Simulation summary

rSCAN predicts that calcium copper sulfide (CaCu2S2) (P-3m1) (remark: doubtful: it includes the strain energy of another functional's geometry) has an E_f of -1.1 eV per atom.
PBEsol predicts that yttrium lanthanum silicide (YLaSi2) (Pmc21) has an E_f of -0.8 eV per atom.